Simulation summary

| Formula | Symmetry | Functional | Result |
|---|---|---|---|
| A15 Nb3Pt | No. 223 | DFT (PBEsol) | conventional cell volume 134.8 Å³; number of formula units Z 2 |
| Si5Sn | No. 156 | DFT (r2SCAN) | conventional cell volume 134.2 Å³; number of formula units Z 1 |
| Y3PaC2H4 | No. 164 | DFT (r2SCAN) | conventional cell volume 136.7 Å³; number of formula units Z 1 |
| SrHfTi2O7 | I-4m2 | DFT (r2SCAN) | conventional cell volume (Z = 2) 269.5 Å³ |
| NbAl5 | No. 167 | DFT (PBE) | conventional cell volume (hexagonal axes) 590.2 Å³; number of formula units Z 6; volume per atom 16.39 Å³ |
| Hf5Se | No. 12 | hybrid DFT (HSE06) | conventional cell volume (Z = 2) 255.6 Å³; volume per atom 21.30 Å³ |
| Li3TaNb2Co3Al3 | No. 9 | r2SCAN+rVV10 | conventional cell volume 639.5 Å³; number of atoms in the cell 48; volume per atom 13.32 Å³ |
| PtPd2Cd | No. 123 | r2SCAN+SOC | conventional cell volume 63.63 Å³; number of formula units Z 1; volume per atom 15.91 Å³ |
| spinel trinickel tetrasulfide | - | DFT-LDA | conventional cell volume 781.5 Å³; number of formula units Z 8 |
| Sc6As2PSe3 | No. 12 | OFR2 | conventional cell volume 471.7 Å³; number of formula units Z 2 |
| SrPdFeGe2 | No. 22 | vdW-DF2 | conventional cell volume (Z = 4) 431.1 Å³; volume per atom 21.56 Å³ |
| VW3N4 | No. 187 | DFT (r2SCAN) | conventional cell volume 78.34 Å³; number of formula units Z 1; volume per atom 9.792 Å³ |
| Ni5In2 | No. 66 | r2SCAN+rVV10 | conventional cell volume (28 atoms) 367.0 Å³ |
| Cs2IBr | No. 225 | DFT (PBEsol) | conventional cell volume 679.2 Å³; number of formula units Z 4 |
| Ga5BN6 | No. 146 | DFT (PBEsol) | conventional cell volume (hexagonal axes, Z = 3) 369.8 Å³ |
| Pt4GeSi3 | No. 6 | DFT (PBEsol) | conventional cell volume 121.7 Å³; number of formula units Z 1 |